First-principles data

With PBE force theorem, mean field, we obtain for Lu<sub>6</sub>VSb<sub>2</sub> in P-62m, #189 (transition: Curie) a mean-field Curie temperature from the magnetic force theorem of 95 K.

With PBE force theorem, mean field, we obtain for NbCo<sub>4</sub>Pt<sub>5</sub> in Pmmm, #47 (transition: Curie) a mean-field Curie temperature from the magnetic force theorem of 1277 K.